Computed values

crystal; space group; case; theory; remark; result
Fr2AsOF5; I4mm; neutral Fr vacancy, 36-atom cell, from the pure elements; HSE; doubtful: it includes the strain energy of another functional's geometry; defect formation energy 5.57 eV
YCu₉Ag₂; R3̄m; -; r²SCAN; -; "permittivity at 633 nm (ε1) -12; permittivity at 633 nm (ε2) 13"
K₂ScP₂S₇; P1̄; -; r2SCAN+SOC; -; r2SCAN gap with the coupling 2.45 eV
InSn₃; P6̄m2; -; r²SCAN; -; calculated band gap 0.00 eV
YH₂(111) [Fm3̄m] on top of Mg(0001) [P6₃/mmc]; -; -; r2SCAN+rVV10; -; "work of separation 1.00 J/m²; shortest distance across 2.13 Å; contact potential -0.932 eV"
BiZrO₄; Cmmm; -; r²SCAN; -; "shear modulus 72.2 GPa; Young's modulus 189 GPa; Poisson ratio 0.31; density 7.16 g/cm³; hydrostatic bulk modulus 161 GPa; universal anisotropy index 2.3"
Ti₄VRh₃; I4/mmm; -; r²SCAN; metallic, and in good metals electrons carry most of the heat; "electronic thermal conductivity by Wiedemann Franz at 300 K 24 W/(m K); bulk over shear modulus 2.76; longitudinal sound speed 6.07 km/s; transverse sound speed 3.00 km/s; mean sound speed 3.37 km/s; Debye temperature 411 K; minimum lattice thermal conductivity 1.1 W/(m K)"
Cd₃Sn₂SeTe₄; R3m; -; GGA-PBEsol; doubtful: it relaxed to a cell whose proportions differ from the given one's by over 8%; volume 27.6 Å³/atom